Computed values

Q: What does r2SCAN+rVV10 give for Sr2PdSb2 (C2/m)?
A: The DOS at the Fermi level (SOC included) is 0.32 per eV per atom.